Simulation summary

Within r2SCAN+rVV10, the Y-Ni-Ga compound YNiGa2 (space group No. 166) is found to have a resistivity–mean free path product in the basal plane of 10.62 10⁻¹⁶ Ω m² and a ρλ along the c-axis of 30.38 10⁻¹⁶ Ω m².

Within GGA-PBEsol, the Hf-Ag compound Hf2Ag (space group No. 139) is found to have a resistivity–mean free path product in the basal plane of 19.52 10⁻¹⁶ Ω m² and a ρλ along the c-axis of 17.84 10⁻¹⁶ Ω m².